Computed values

crystal & symmetry & case & method & result \\
\hline
Ti2Zn5Sn & Pbam & - & r²SCAN & B_0 110 GPa \\
Br4 I2 Rb2 Rh1 & Fmmm & - & HSE & size of the largest magnetic moment inside any iodine atomic sphere 0.16 μ_B; size of the largest magnetic moment inside any rhodium atomic sphere 0.16 μ_B; size of the largest magnetic moment inside any bromine atomic sphere 0.12 μ_B \\
monoclinic SiP2O7 & P21/c & - & r²SCAN & rms vibrational amplitude of Si in the a direction at 298 K 0.056 angstrom; rms displacement u_rms of Si along [010] at T = 298 K 0.062 angstrom; 298 K rms displacement ⟨u_c²⟩^(1/2) of silicon atoms 0.058 angstrom; rms vibrational amplitude of P in the a direction at 298 K 0.056 angstrom; rms displacement u_rms of P along [010] at T = 298 K 0.055 angstrom; 298 K rms displacement ⟨u_c²⟩^(1/2) of phosphorus atoms 0.057 angstrom \\
As1 P2 Se1 Y4 & P2/m & +1.5% equibiaxial strain in (001) & r²SCAN & lowest optical-branch frequency at the BZ center (negative for an imaginary mode) 102.6 cm^-1 \\
C₄H₇N₃O₆ & P2₁/c & - & r²SCAN+rVV10 & formation energy relative to the convex hull 477 meV/atom; cohesive energy of the solid 4.33 eV per atom; D_calc 1.69 g/cc \\
In5 Te1 & Cmmm & - & r²SCAN & nearest-neighbour spacing d(In–In) 3.09 angstrom; NN In–Te separation 3.18 angstrom \\
CoGaCr4S8 & F-43m & - & r²SCAN and PBEsol+U & stiffness coefficient c11 145 GPa; stiffness coefficient c12 70.4 GPa; stiffness coefficient c44 51.8 GPa \\
Cr2 Ir1 Rh1 & Cmmm & - & r²SCAN & plasma energy ħω_p 5.14 eV; root-mean-square Fermi velocity 3.64 ×10⁵ m/s; ρ_0λ product 7.93 ×10⁻¹⁶ Ω m²; smallest intraband plasma frequency 4.93 eV; highest plasma frequency ω_p in any direction 5.39 eV; resistivity–mean free path product along the best axis 6.78 ×10⁻¹⁶ Ω m² \\